crystal & space group & case & method & calculated band gap [eV] \\
\hline
F₆NiV & P1̄ & - & GW (G0W0 from r2SCAN) & 2.9 \\
Fe₂NbO₉Sr₃ & P3̄m1 & - & HSE06 hybrid DFT & 0.0 \\
TlLuTe2 & R-3m & - & G0W0 with spin-orbit coupling & 1.2 \\
MnO₄Pd & P2₁/c & - & HSE06 hybrid DFT & 1.5 \\
1T-SiTe2 & P-3m1 & +3% uniaxial strain along [11-20] & HISS & 0.0 \\
N₃Ti₂V & P2/c & - & r2SCAN meta-GGA & 0.0 \\
BaCd₂O₃ & Immm & - & HISS+SOC & 2.3 \\
Li₂NaP & Fm3̄m & - & QSGW & 3.0 \\
Al₂NiTi & Cmcm & in the unit cell of ScNiAl₂ & HISS & 0.0 \\
Ag2TeI4 & I4/m & -1.6% biaxial strain in the (100) plane & WC & 1.5 \\
CrIrNiPt & Pmmm & - & r2SCAN meta-GGA & 0.0 \\
F₈HgK₂Sr & P2/m & - & HSE06 hybrid DFT & 1.4 \\